DFT results

With r²SCAN, we obtain for RhBO3 in R-3c an electron Fröhlich coupling constant of 0.464, an electron polaron binding energy of 46 meV and a mean longitudinal optical phonon energy of 99 meV. Calculations on Hf2ON2 in P1 with r²SCAN yield an electron Fröhlich coupling constant of 1.25, an electron polaron binding energy of 99 meV, a m*<sub>pol</sub> (electron) of 0.85 m_0, a Fröhlich coupling constant α for holes of 3.16 and a hole polaron binding energy of 255 meV. With r2SCAN+rVV10 and r2SCAN, we obtain for Ga<sub>3</sub>AsTeSe<sub>2</sub> in #8 an electron Fröhlich coupling constant of 0.242, an electron polaron binding energy of 5.8 meV, a m*<sub>pol</sub> (electron) of 0.12 m_0, a Fröhlich coupling constant α for holes of 0.481, a hole polaron binding energy of 12 meV and a mean longitudinal optical phonon energy of 24 meV. With r²SCAN, we obtain for pyrochlore thulium stannate an electron Fröhlich coupling constant of 1.88, an electron polaron binding energy of 111 meV, a m*<sub>pol</sub> (electron) of 0.50 m_0, a Fröhlich coupling constant α for holes of 4.07, a hole polaron binding energy of 249 meV and a hole effective mass including the polaron correction of 5.2 m_0.